DFT results

crystal, symmetry, case, method, remark, result
Cd2ZnSeTe2, I-4m2, on the lattice of Hg2ZnSeTe2, PBEsol, -, lowest optical phonon at the zone centre (negative if imaginary) 40.50 cm⁻¹
cubic CaAg5, F-43m, -, PBEsol, -, lowest optical phonon at the zone centre (negative if imaginary) 45.78 cm⁻¹; electron-phonon coupling constant λ 0.337; electrons' mean free path at 300 K 12.12 nm
tetragonal La5NaS8, I-4, -, PBEsol, -, lowest optical phonon at the zone centre (negative if imaginary) 86.64 cm⁻¹; mean electronic relative permittivity 8.047; long-wavelength refractive index (mean over directions) 2.837; birefringence (extraordinary less ordinary index) 0.013
TaPd6Al, P4/mmm, -, PBEsol, -, lowest optical phonon at the zone centre (negative if imaginary) 108.1 cm⁻¹; resistivity from phonons at 300 K (in the basal plane) 15.74 μΩ cm; resistivity from phonons at 300 K (along c) 15.82 μΩ cm; electron-phonon coupling constant λ 0.067; electrons' mean free path at 300 K 36.40 nm
Ag2AuSn2, P3m1, at 3 GPa, r²SCAN, "doubtful: the cells may differ in a second way, such as a distortion that only some of them made, so their differences needn't come from the stated change", lowest optical phonon at the zone centre (negative if imaginary) 36.53 cm⁻¹
tetragonal PdCuPO, P4/nmm, -, MACE-MPA-0 (machine-learned potential), -, lowest optical phonon at the zone centre (negative if imaginary) 58.77 cm⁻¹
rhombohedral KLu2NbO6, R3, -, HSE03+SOC, -, lowest optical phonon at the zone centre (negative if imaginary) 96.91 cm⁻¹
cubic PdAl2, Fm-3m, [110]–[001] shear strain: +2.25%, HSE12, -, lowest optical phonon at the zone centre (negative if imaginary) 233.0 cm⁻¹
tetragonal Cs2SrF4, I4/mmm, 4 GPa, r²SCAN, -, lowest optical phonon at the zone centre (negative if imaginary) 44.49 cm⁻¹
orthorhombic ZrMoNiSi3, Amm2, -, HSE06, -, lowest optical phonon at the zone centre (negative if imaginary) 144.4 cm⁻¹
tetragonal TaZn2Al, P4/mmm, -, PBEsol, -, lowest optical phonon at the zone centre (negative if imaginary) 145.5 cm⁻¹
orthorhombic MgCa3O4, Cmmm, -, r²SCAN, -, lowest optical phonon at the zone centre (negative if imaginary) 129.3 cm⁻¹; mean lattice thermal conductivity at 300 K 7.894 W/(m K); mean lattice thermal conductivity at 300 K with a single isotope of each element 7.976 W/(m K)